First-principles data

| formula | space group | method | bulk modulus in HSE06 [GPa] | shear modulus in HSE06 [GPa] | Young's modulus in HSE06 [GPa] | mean sound speed [km/s] | shear modulus of the softest plane and direction [GPa] |
|---|---|---|---|---|---|---|---|
| ordered Hg0.5Cd0.5Te | No. 55 | HSE06+D3 | 33 | 13 | 34 | 1.48 | 7.9 |